r²SCAN gives MgAu8Sn2 (Immm) a unit cell volume of 423.9 Å³ and a number of formula units Z of 2.

PET-MAD-S 1.6 (machine-learned potential) predicts that BaMoS4 (I41/a) has a unit cell volume of 682.3 Å³ and a number of atoms in the cell of 24.